Calculated properties

With r2SCAN, we obtain for intermetallic ScVCo [Imma, No. 74] a volume of the conventional unit cell (Z = 4) of 176.9 Å³ and a volume per atom of 14.74 Å³.

Calculations on Rb2KAg3Sb2 [R-3m] with PBEsol yield a volume of the conventional unit cell (hexagonal axes) of 767.6 Å³ and a number of formula units Z of 3.